Calculated properties

Compound; Space group; Theory; Total magnetic moment per formula unit [Bohr magnetons]
ZrLu3O; Pm-3m; r2SCAN+rVV10; 0.00